{"compound": "tetragonal Sc2GaAl5", "space_group": "I4mm", "method": "r2SCAN", "volume of the unit cell [Å³]": 277.3, "number of formula units Z": 2}
{"compound": "xenotime holmium(III) phosphate", "method": "revTPSS", "volume of the unit cell [Å³]": 285.1, "number of formula units Z": 4, "volume per atom [Å³]": 11.88}